Calculated properties

AM05 predicts that full-Heusler Ru₂TiGe has a heat of formation of -0.72 eV atom⁻¹.
dielectric-dependent PBE0 gives a-Ho₀.₉Si₀.₁O₁.₅₅/GaN (remark: a learned potential made the glass; 4f levels left out) a computed Eg,ins of 5.831 eV.
r2SCAN+U predicts that TlFeO₃ in Pnma has a largest local moment of 3.96 μB, a saturation magnetisation μ_0M_s of 0.00 T and an energy of the lowest non-ferromagnetic order relative to the ferromagnetic state of -189 meV per magnetic atom.
r2SCAN meta-GGA predicts that RbCoTiS3 in P21/m has a Rb 4p orbital occupancy per atom of 6.0, a VBM-referenced center of mass of the occupied Rb 4p partial DOS of -11.73 eV, a Co 3d orbital occupancy per atom of 7.6, a VBM-referenced center of mass of the occupied Co 3d partial DOS of -2.49 eV, a Ti 3d orbital occupancy per atom of 2.7 and a VBM-referenced center of mass of the occupied Ti 3d partial DOS of -3.11 eV.
r2SCAN+rVV10 predicts that C14H20MnN2O10 in P-1 has a distance to the convex hull of 147 meV per atom, a cohesive energy Ec of 4.77 eV atom⁻¹ and a crystallographic density Dx of 1.75 g/cm³.
r2SCAN meta-GGA gives ScRu₃Al₂ in Cmmm a magnitude of the Al quadrupole coupling constant of 1.90 MHz and an Al NQR frequency ν_NQR (highest line) of 0.525 MHz.
rev-vdW-DF2 predicts that Mg2MnBr6 in R-3 has a heat of formation of -1.51 eV atom⁻¹.
HSE06+BSE gives perovskite LaYO₃ (remark: doubtful) an exciton binding energy (lowest direct state) of 0.611 eV, an EX (lowest bright state) of 5.820 eV and an index of refraction n at a wavelength of 589 nm accounting for electron-hole attraction of 2.083.
r2SCAN shifted to the HSE06 gap gives CsNaThO₃ in P2₁/m a refractive index at 589 nm at 26° to the c axis of 1.75, a refractive index n at 44° from [100] (λ = 589 nm) of 1.79 and a refractive index n along [010] at λ = 589 nm of 1.82.
HSE06 hybrid DFT gives Rb₅GeP₃ in Pnma a computed E_gap of 1.46 eV.
r2SCAN + spin-orbit coupling predicts that SrIn₂P₂ in P6₃/mmc (remark: The undoped crystal's own electrons and holes change the coefficient by 10 μV/K or more up to 10¹⁸ per cm³ at 900 K, and the second set's often at heavier doping and lower temperature too. Those values hang on the gap, and on giving electrons and holes the same relaxation time. r2SCAN usually makes a gap too narrow. HSE06 gives these bands a gap of 1.03 eV) has an intrinsic thermopower at 600 K with a scattering rate proportional to the density of states of -364 μV/K.
DFT (PBEsol) gives CaMg₃C₆ in Pm a heat of formation of 0.12 eV atom⁻¹.
r2SCAN+rVV10 predicts that Ag₂CuPdBr₆ in P1 has an n-type DOS effective mass of 7.0 m_e, a 300 K effective density of conduction-band states NC of 4.6e+20 cm^-3, a splitting between the lowest CB and the next like-spin CB of 0.58 eV, a hole effective mass of 4.0 m_e, a density of states effective mass of holes of 6.6 m_e and an effective DOS Nv (T = 300 K) of 4.2e+20 cm^-3.
r2SCAN+U gives Ni₈Rh₁₅TiO₃₂ in Cm a mean atomic volume of 11.0 Å³/atom.
r2SCAN meta-GGA gives NaAuSn in Pnma an intraband plasma frequency of 4.04 eV, an rms band velocity at the Fermi level of 8.06 ×10⁵ m/s, a ρλ of 25.4 ×10⁻¹⁶ Ω m², a minimum plasma frequency of 3.16 eV, a highest plasma frequency ωp in any direction of 4.49 eV and a resistivity–mean free path product along the best axis of 20.5 ×10⁻¹⁶ Ω m².
r2SCAN meta-GGA gives Hf₃Cu₄Si₂ in P6̄2m a ρλ figure of merit along the worst transport axis of 27.6 ×10⁻¹⁶ Ω m².
r2SCAN+U gives Mg14MnVO16 in Pmmm an average Bader charge of Mg of 1.74 e, an average Bader charge of Mn of 1.46 e, an average Bader charge of V of 1.45 e and an average Bader charge of O of -1.71 e.
HSE06 hybrid DFT gives KCdAsBr6 in P312 a computed E_gap of 3.80 eV.
r2SCAN+rVV10 predicts that Ba₃NSe in C2/c has a Ba 5p orbital occupancy per atom of 6.0, a barium 5p band centre (filled states only, Fermi level at zero) of -13.94 eV, a N 2p orbital occupancy per atom of 4.7, a nitrogen 2p band centre (filled states only, Fermi level at zero) of -1.73 eV, a Se 4p orbital occupancy per atom of 5.3 and a selenium 4p band centre (filled states only, Fermi level at zero) of -3.16 eV.
r2SCAN meta-GGA predicts that Sc₁₂Ni₆Bi in Im3̄ has a number of electrons outside the atoms per formula unit of 0.76.
r2SCAN meta-GGA predicts that CaMg₂N₂ in P3̄m1 has a C11 of 232 GPa, a C12 of 64.8 GPa, a C13 of 55.9 GPa, a C33 of 187 GPa, a C44 of 96.0 GPa and a C14 of -31.2 GPa.
r2SCAN meta-GGA predicts that MnRhGa2 in P4/mmm has a Ga 4p orbital occupancy per atom of 2.3 and a gallium 4p band centre (filled states only, Fermi level at zero) of -4.38 eV.
r2SCAN+rVV10 gives rhombohedral Al₂O₃(0001) with a CdTe(111)A overlayer, fit 3 a work of separation of 0.966 J m-2, a shortest interatomic distance across the interface of 2.44 angstrom and an interface dipole of -0.307 eV.
r2SCAN meta-GGA predicts that Ca3Mn4Ge4 in I-43m has a heat of formation of -0.46 eV atom⁻¹.